formula  space group  functional  result
Zr5TiZn3  P63/mcm  r2SCAN  total spin moment 0.00 μB/formula unit
ZnFeO2  Pmmm  PBEsol+SOC  net magnetic moment 0.00 μB/formula unit